Computed values

When TiSrSi$_{3}$O$_{9}$ in P$\bar{6}$c2 is calculated with r2SCAN, the modulus of rigidity is 61 GPa and the Young's modulus E is 156 GPa. We ran r2SCAN on Ir3SmB2 in P6/mmm and found that its modulus of rigidity is 125 GPa and its Young's modulus E is 323 GPa. When CuDyGe in P6$_{3}$mc is calculated with r2SCAN, the modulus of rigidity is 56 GPa and the Young's modulus E is 140 GPa. When Ca3Mg2Zn7 in R-3m is calculated with r2SCAN, the modulus of rigidity is 32.8 GPa, the Young's modulus E is 81.4 GPa, the Poisson ratio is 0.24, the mass density is 4.40 g/cm3, the B is 52.4 GPa and the elastic anisotropy index Aᵁ is 0.16. We ran r2SCAN on PtCoZr$_{4}$ in I422 and found that its modulus of rigidity is 23.0 GPa, its Young's modulus E is 64.9 GPa, its Poisson ratio is 0.41, its mass density is 8.81 g/cm3, its B is 122 GPa and its elastic anisotropy index Aᵁ is 1.8. We ran r2SCAN on RuCeB2 in Pnma and found that its modulus of rigidity is 91 GPa and its Young's modulus E is 236 GPa. When Mn$_{2}$P$_{3}$O$_{10}$ in P$\bar{1}$ is calculated with r2SCAN+U, the modulus of rigidity is 20.0 GPa, the Young's modulus E is 52.1 GPa, the Poisson ratio is 0.30, the mass density is 2.62 g/cm3, the B is 35.6 GPa and the elastic anisotropy index Aᵁ is 2.5. When Sn$_{3}$GaSb$_{4}$ in Pm$\bar{3}$m is calculated with r2SCAN, the modulus of rigidity is 27 GPa and the Young's modulus E is 71 GPa. When MgAg$_{2}$SiSe$_{3}$S in Cm is calculated with r2SCAN, the modulus of rigidity is 16 GPa and the Young's modulus E is 43 GPa. We ran r2SCAN on CdAgBa$_{3}$S$_{3}$F$_{3}$ in Pmmn and found that its modulus of rigidity is 27 GPa and its Young's modulus E is 70 GPa. We ran r2SCAN on Y8P4Se3 in C2/m and found that its modulus of rigidity is 52.0 GPa, its Young's modulus E is 128 GPa, its Poisson ratio is 0.23, its mass density is 4.85 g/cm3, its B is 80.2 GPa and its elastic anisotropy index Aᵁ is 0.58. When Rh$_{3}$BaGe$_{2}$ in P6/mmm is calculated with r2SCAN, the modulus of rigidity is 71 GPa and the Young's modulus E is 182 GPa. We ran r2SCAN on TiS in P$\bar{6}$m2 and found that its modulus of rigidity is 107 GPa and its Young's modulus E is 259 GPa. We ran r2SCAN on Zn$_{8}$LaCa$_{3}$ in P3m1 and found that its modulus of rigidity is 32.8 GPa, its Young's modulus E is 82.3 GPa, its Poisson ratio is 0.25, its mass density is 5.44 g/cm3, its B is 55.5 GPa and its elastic anisotropy index Aᵁ is 0.08. We ran r2SCAN on YMoN3 in Cmcm and found that its modulus of rigidity is 74.8 GPa, its Young's modulus E is 193 GPa, its Poisson ratio is 0.29, its mass density is 5.57 g/cm3, its B is 151 GPa and its elastic anisotropy index Aᵁ is 0.40. When Al$_{8}$Rh$_{2}$Cr in Immm is calculated with r2SCAN, the modulus of rigidity is 81.5 GPa, the Young's modulus E is 202 GPa, the Poisson ratio is 0.24, the mass density is 4.86 g/cm3, the B is 127 GPa and the elastic anisotropy index Aᵁ is 0.68. When CrLa$_{2}$SbO$_{7}$ in Imma is calculated with r2SCAN+U, the modulus of rigidity is 89.9 GPa, the Young's modulus E is 230 GPa, the Poisson ratio is 0.28, the mass density is 6.39 g/cm3, the B is 175 GPa and the elastic anisotropy index Aᵁ is 0.07. We ran r2SCAN on RuAuZn2 in P4/mmm and found that its modulus of rigidity is 76.6 GPa, its Young's modulus E is 201 GPa, its Poisson ratio is 0.31, its mass density is 12.5 g/cm3, its B is 176 GPa and its elastic anisotropy index Aᵁ is 0.52. When RuNiLaP$_{2}$ in I$\bar{4}$m2 is calculated with r2SCAN, the modulus of rigidity is 42.6 GPa, the Young's modulus E is 114 GPa, the Poisson ratio is 0.34, the mass density is 7.00 g/cm3, the B is 117 GPa and the elastic anisotropy index Aᵁ is 0.68. When Lu$_{2}$Ba$_{3}$O$_{7}$ in I4/mmm is calculated with r2SCAN, the modulus of rigidity is 56.0 GPa, the Young's modulus E is 142 GPa, the Poisson ratio is 0.27, the mass density is 7.24 g/cm3, the B is 102 GPa and the elastic anisotropy index Aᵁ is 0.23. When Zn$_{3}$Mg$_{6}$Sr$_{2}$ in P$\bar{6}$2m is calculated with r2SCAN, the modulus of rigidity is 8.0 GPa, the Young's modulus E is 22.3 GPa, the Poisson ratio is 0.39, the mass density is 3.04 g/cm3, the B is 34.1 GPa and the elastic anisotropy index Aᵁ is 6.0. We ran r2SCAN on AgZnGa2 in C2/c and found that its modulus of rigidity is 14.4 GPa, its Young's modulus E is 40.4 GPa, its Poisson ratio is 0.40, its mass density is 7.69 g/cm3, its B is 61.2 GPa and its elastic anisotropy index Aᵁ is 15. When InZn$_{2}$Mg$_{2}$NS$_{4}$ in Pca2$_{1}$ is calculated with r2SCAN, the modulus of rigidity is 30 GPa and the Young's modulus E is 80 GPa. Measurements on SnPdZr (F-43m) find a density of 8.32 g/cm³ (AgAsMg type, powder, X-ray density). When SnPdZr in F$\bar{4}$3m is calculated with r2SCAN, the modulus of rigidity is 61.8 GPa, the Young's modulus E is 160 GPa, the Poisson ratio is 0.29, the mass density is 8.18 g/cm3, the B is 129 GPa and the elastic anisotropy index Aᵁ is 0.10. We ran r2SCAN on TaSc$_{2}$LiO$_{6}$ in Pmn2$_{1}$ and found that its modulus of rigidity is 76 GPa and its Young's modulus E is 196 GPa. When Nb$_{3}$UO$_{10}$ in Fddd is calculated with r2SCAN+U, the modulus of rigidity is 78.3 GPa, the Young's modulus E is 201 GPa, the Poisson ratio is 0.28, the mass density is 5.91 g/cm3, the B is 155 GPa and the elastic anisotropy index Aᵁ is 1.4. When Al$_{2}$GaZn in P4/mmm is calculated with r2SCAN+rVV10, the modulus of rigidity is 22 GPa and the Young's modulus E is 61 GPa. When Ga$_{2}$AuAgTe$_{4}$ in I$\bar{4}$ is calculated with r2SCAN+rVV10, the modulus of rigidity is 19.1 GPa, the Young's modulus E is 51.3 GPa, the Poisson ratio is 0.34, the mass density is 6.65 g/cm3, the B is 53.3 GPa and the elastic anisotropy index Aᵁ is 0.81. We ran r2SCAN on Bi$_{2}$CoTi$_{4}$ in I4/mcm and found that its modulus of rigidity is 55 GPa and its Young's modulus E is 137 GPa. We ran r2SCAN on NdMgSi2 in I41/amd and found that its modulus of rigidity is 57.1 GPa, its Young's modulus E is 138 GPa, its Poisson ratio is 0.21, its mass density is 4.48 g/cm3, its B is 77.9 GPa and its elastic anisotropy index Aᵁ is 0.07. We ran r2SCAN on V3P in I-4 and found that its modulus of rigidity is 101 GPa and its Young's modulus E is 261 GPa. When ThLa$_{2}$S$_{5}$ in Pnma is calculated with r2SCAN, the modulus of rigidity is 38 GPa and the Young's modulus E is 98 GPa.